| compound | symmetry | functional | depth of the self-trapped hole's level [eV] | hole self-trapping energy [eV] |
|---|---|---|---|---|
| Y2O2(O2) | C2/m | DFT (r2SCAN) | 2.08 | 0.81 |